Calculated properties

Task: estimate the r2SCAN+U+rVV10 result for KCu2TeCl8 (P-1).
Answer: electrons per atom (filled shells, K 3p) 6.0, band centre from the valence band top (filled shells, K 3p) -12.52 eV, electrons per atom (filled shells, Cu 3d) 9.6, band centre from the valence band top (filled shells, Cu 3d) -2.69 eV, electrons per atom (filled shells, Te 5s) 2.0 and band centre from the valence band top (filled shells, Te 5s) -11.02 eV

Task: estimate the r2SCAN+U result for GaMn2MgO6 (P1, no. 1).
Answer: electrons per atom (filled shells, Mn 3d) 4.8, band centre from the Fermi level (filled shells, Mn 3d) -4.66 eV, electrons per atom (filled shells, Ga 4s) 0.5, band centre from the Fermi level (filled shells, Ga 4s) -6.93 eV, electrons per atom (filled shells, Ga 4p) 0.7 and band centre from the Fermi level (filled shells, Ga 4p) -5.17 eV

Task: estimate the r2SCAN meta-GGA result for LaMn2Sn2 (I4/mmm).
Answer: net magnetic moment 0.00 μB/atom

Task: estimate the r2SCAN+SOC result for YAg (Cmcm).
Answer: density of states within about 0.2 eV of the Fermi level 0.837 states/eV per atom and mean Fermi velocity 3.457 10⁵ m/s

Q: What does HSE06 with spin–orbit coupling give for conduction-band electrons in WCaBa2O6 (C2/m, no. 12)?
A: The highest power factor over relaxation time (300 K) is 15 ×10¹⁰ W/(m K² s), the highest power factor over relaxation time (600 K) is 42 ×10¹⁰ W/(m K² s) and the highest power factor over relaxation time (900 K) is 62 ×10¹⁰ W/(m K² s).

Task: estimate the r2SCAN with spin–orbit coupling result for conduction-band electrons in ZnCa2AsN (P21/m, no. 11) (remark: The undoped crystal's own electrons and holes change the coefficient by 10 μV/K or more up to 10¹⁸ per cm³ at 900 K, and the second set's often at heavier doping and lower temperature too. Those values hang on the gap, and on giving electrons and holes the same relaxation time. r2SCAN usually makes a gap too narrow. HSE06 gives these bands a gap of 1.45 eV).
Answer: Seebeck coefficient at 600 K (doping 1e+18 per cm³) -707 μV/K, Seebeck coefficient at 600 K (doping 1e+19 per cm³) -510 μV/K, Seebeck coefficient at 600 K (doping 1e+20 per cm³) -313 μV/K and Seebeck coefficient at 600 K (doping 1e+21 per cm³) -132 μV/K

Task: estimate the r2SCAN meta-GGA result for Zr13Hf26BN26 (R3, no. 146) (NSP calculation).
Answer: volume 13.9 Å³/atom

Q: What does r2SCAN meta-GGA give for CuPt3Pd4 (C2/m, no. 12)?
A: The electrons per atom (filled shells, Pd 4d) is 9.2, the band centre from the Fermi level (filled shells, Pd 4d) is -2.82 eV, the electrons per atom (filled shells, Pt 5d) is 9.0, the band centre from the Fermi level (filled shells, Pt 5d) is -3.10 eV, the electrons per atom (filled shells, Cu 3d) is 9.7 and the band centre from the Fermi level (filled shells, Cu 3d) is -2.12 eV.

Q: What does r2SCAN+rVV10 with HSE06 band edges give for F on O's site in o'-P2O5 (Pnma) (site 4c at 0.14 0.25 0.66, in the growth that favours it most)?
A: The formation energy with Fermi level at valence band top (charge +1) is -2.88 eV, the formation energy with Fermi level at valence band top (charge 0) is 1.78 eV and the formation energy with Fermi level at valence band top (charge -1) is 6.14 eV.

Q: What does r2SCAN+rVV10 give for I4/mcm Mo5Si3(110) on Fm-3m Cu(111), fit 2?
A: The work of separation is 3.60 J/m², the shortest distance across is 2.35 Å and the contact potential is -0.362 eV.

Task: estimate the r2SCAN meta-GGA result for Zr3CN2 (P-3m1, no. 164).
Answer: field gradient Vzz (C) 0.33 ×10²¹ V/m², field gradient's asymmetry (C) 0.00, field gradient Vzz (N) -0.26 ×10²¹ V/m², field gradient's asymmetry (N) 0.00, quadrupole coupling size (N) 0.130 MHz and highest NQR line (N) 0.098 MHz

Task: estimate the optB88-vdW result for TiBe12 (I4/mmm).
Answer: net magnetic moment 0.00 μB/atom

Q: What does HSE06 hybrid DFT give for Sn2BaTe3 (P-3m1, no. 164) (P-3m1 ordered phase, 33% dissimilar pairs)?
A: The calculated band gap is 1.15 eV.

Q: What does r2SCAN meta-GGA give for Sc6Mg2O (Fm-3m, no. 225) (under an applied pressure of 4.5 GPa)?
A: The lattice constant a is 8.913 Å, the density is 3.136 g/cm³, the mean distance to the nearest neighbour is 2.410 Å, the shortest distance from Mg to its first shell of neighbours is 3.151 Å, the longest distance from Mg to its first shell of neighbours is 3.151 Å and the change in volume is -5.937 %.

Q: What does HSE06 with spin–orbit coupling give for RuAsP (Pmn21, no. 31)?
A: The undoped Seebeck coefficient (600 K) is 315 μV/K and the undoped Seebeck coefficient (900 K) is 178 μV/K.

Task: estimate the r2SCAN+rVV10 result for alpha-GeSe (Pnma).
Answer: elastic constant (C44) 39.5 GPa, elastic constant (C55) 17.2 GPa and elastic constant (C66) 16.6 GPa